## FeCr5Nb6 (Immm)
DFT-r2SCAN results
magnetic moment: 2.77 μB per formula unit

## BiLu2O2 (I4/mmm)
DFT-HSE06 results
net moment per formula unit: 0.00 μB

## Mn3Rh2Se8 (C2/m)
DFT-r2SCAN results
remark: not the ground state
net magnetic moment: 11.00 μB/formula unit

## CuNi4Pt3 (I4/mmm)
DFT-PBEsol results
remark: another spin order may be lower
total magnetic moment: 3.22 μB per formula unit

## BeNaF3 (R3)
r2SCAN+rVV10 results
total spin moment: 0.00 μB/formula unit

## Co2VSi (Fm-3m)
DFT-PBEsol results
total magnetic moment: 2.70 μB per formula unit

## CoLi6O4 (P4_2/nmc)
LDA (VWN) results
remark: other calculations of this phase find no net moment
net moment: 3.00 μB/formula unit

## SmAsS (Pnma)
DFT-r2SCAN results
remark: 4f moments left out
total magnetic moment per formula unit: 0.00 μ_B